DFT results

HRh2 (P-4m2) by DFT (PBEsol) → formation energy 0.08 eV atom⁻¹
Li2S3Ti (C2/m) by HSE06 hybrid DFT → formation energy -1.50 eV atom⁻¹
BeF6Hf (Cmcm) by r2SCAN meta-GGA → formation energy -3.84 eV atom⁻¹
Pb2ZrTiO6 (P4mm) by HSE06 hybrid DFT → formation energy -2.43 eV atom⁻¹
CoY (P63/mmc) by r2SCAN meta-GGA → formation energy 0.09 eV atom⁻¹
MgAgAs (F-43m) by r2SCAN+rVV10 → formation energy -0.37 eV atom⁻¹
Ca4MnO5 (Cm) by r2SCAN+U → formation energy -2.97 eV atom⁻¹
Rb2SeI2Br4 (I4/m) by r2SCAN+rVV10 → formation energy -0.96 eV atom⁻¹
Li2SiTe4Tl2 (Ibam) by r2SCAN+rVV10 → formation energy -0.55 eV atom⁻¹
Zn2In2Se3S (P4/mmm) by r2SCAN+rVV10 → formation energy -0.56 eV atom⁻¹
CdO2Sr (R-3m) by r2SCAN+rVV10 → formation energy -2.16 eV atom⁻¹
K2NiP2 (Cmcm) by r2SCAN+rVV10 → formation energy -0.35 eV atom⁻¹
Ca2AlNbO6 (P21/c) by HSE06 hybrid DFT → formation energy -3.10 eV atom⁻¹
O6RbTaW (P41) by r2SCAN meta-GGA → formation energy -2.70 eV atom⁻¹
AuCsHg (P63/mmc) by r2SCAN meta-GGA → formation energy -0.33 eV atom⁻¹
BrK2LaS4 (I-42d) by r2SCAN meta-GGA → formation energy -1.54 eV atom⁻¹
indium monoselenide (InSe) (I4/mcm) by r2SCAN meta-GGA → formation energy -0.57 eV atom⁻¹ [experimental value: InSe (phase not stated): formation enthalpy = -28 kcal/mol (298 K)]
BiKNa2 (Pnma) by r2SCAN+rVV10 → formation energy -0.51 eV atom⁻¹
Ba2LiO6Pt (Fm-3m) by r2SCAN meta-GGA → formation energy -1.81 eV atom⁻¹
As4S4Se (C2/c) by r2SCAN meta-GGA → formation energy -0.13 eV atom⁻¹
Mo2Se6W (P-62m) by r2SCAN+D4 → formation energy -0.69 eV atom⁻¹
BeSb4Sn2Zn (I-42m) by r2SCAN meta-GGA → formation energy -0.07 eV atom⁻¹
I6MnPt (P312) by r2SCAN+U → formation energy -0.44 eV atom⁻¹
B3Tc4V3 (P63mc) by r2SCAN meta-GGA → formation energy -0.47 eV atom⁻¹